DFT results

r2SCAN+rVV10 predicts that ZnSnP2 (zinc tin diphosphide) (space group P-4m2, #115) has a unit cell volume (4 atoms) of 89.36 Å³. r2SCAN+rVV10 predicts that CrBr2 (chromium dibromide) (space group C2/m, #12) has a unit cell volume of 158.6 Å³, a number of atoms in the cell of 6 and a volume per atom of 26.43 Å³. rVV10 predicts that C8H6Se2 (space group P21/c, #14) has a cell volume V of 384.6 Å³, a number of formula units Z of 2 and a volume per atom of 12.02 Å³. DFT (PBEsol) predicts that WRu3Si4 (space group R3, #146) has a cell volume V (hexagonal axes, 24 atoms) of 317.1 Å³. DFT-LDA predicts that InAl3Sb3As (space group P3m1, #156) has a unit cell volume of 224.7 Å³, a number of formula units Z of 1 and a volume per atom of 28.09 Å³. DFT (PBEsol) gives Ge2Sb2SeTe4 (space group Cm, #8) a unit cell volume (18 atoms) of 520.8 Å³ and a volume per atom of 28.93 Å³. DFT (PBEsol) gives LiMg4Cu4Ge4 (space group P-43m, #215) a volume of the unit cell (13 atoms) of 207.2 Å³ and a volume per atom of 15.94 Å³. HSE06 hybrid DFT gives Zn2Cd2OTe3 (space group C2, #5) a cell volume V (16 atoms) of 418.9 Å³. r2SCAN+rVV10 predicts that TiTcI2Cl6 (space group Cmmm, #65) has a unit cell volume (20 atoms) of 565.0 Å³. DFT (PBEsol) predicts that In3AlAs4 (space group R3m, #160) has a cell volume (hexagonal axes, 24 atoms) of 644.0 Å³. HSE06+D3(BJ) gives Ga2NP (space group Cm, #8) a volume of the conventional unit cell (Z = 2) of 121.5 Å³. SevenNet-l3i5+D3(BJ) (machine-learned potential) predicts that SnSb2Se2Te2 (space group R3m, #160) has a volume of the conventional unit cell (hexagonal axes) of 601.9 Å³ and a number of atoms in the cell of 21. HSEsol predicts that anti-B-sesquioxide-type trimagnesium dinitride has a volume of the unit cell of 338.3 Å³ and a number of atoms in the cell of 30. vdW-DF gives InGaNAs (space group R3m) a unit cell volume (hexagonal axes) of 258.2 Å³ and a number of atoms in the cell of 12. rev-vdW-DF2 predicts that SbOCl (space group P4/nmm) has a cell volume (Z = 2) of 106.8 Å³. rev-vdW-DF2 gives Zr2SnS2Se4 (space group P3m1, #156) a unit cell volume (Z = 1) of 223.3 Å³.